Computed values

rMS-RPBEl gives PtYbSb (No. 216) a cell volume V (12 atoms) of 281.0 Å³. optPBE-vdW predicts that MoZrHfTe6 (No. 156) has a cell volume V of 267.9 Å³, a number of formula units Z of 1 and a volume per atom of 29.77 Å³. r2SCAN+rVV10 predicts that Bi2InBa7O2 (No. 139) has a cell volume V of 847.9 Å³ and a number of atoms in the cell of 24. r2SCAN+D4 gives S3F9As (No. 8) a cell volume V of 422.8 Å³ and a number of atoms in the cell of 26. MACE-MPA-0+D3(BJ) (machine-learned potential) gives Nb2TaNa2KO9 (No. 6) a cell volume V (Z = 1) of 192.9 Å³. GGA-PBEsol gives ZB InP a cell volume V of 202.2 Å³ and a number of formula units Z of 4. PET-OMAD-S (machine-learned potential) gives Hf2MgC (No. 166) a cell volume V (hexagonal axes) of 212.1 Å³ and a number of formula units Z of 3. r²SCAN predicts that Si4Ge3C (No. 156) has a cell volume V of 147.4 Å³ and a number of formula units Z of 1. GGA-PBEsol gives NaIF2 (R-3m) a cell volume V (hexagonal axes) of 268.8 Å³ and a number of atoms in the cell of 12. PET-MAD-S 1.6 (machine-learned potential) gives LiAuPd6 (No. 123) a cell volume V (Z = 1) of 119.6 Å³ and a volume per atom of 14.95 Å³. r²SCAN gives Au4Sc3C (No. 71) a cell volume V of 283.5 Å³ and a number of formula units Z of 2. r²SCAN gives CrAgSe4 (P2/m) a cell volume V (Z = 1) of 135.3 Å³.